Computed values

ScZnIn (P6̄2m, #189); r2SCAN meta-GGA; net moment: 0.0 μB per atom
MnAl₂Ga (P4₂/mnm, #136); GGA-PBEsol; net moment: 0.2 μB per atom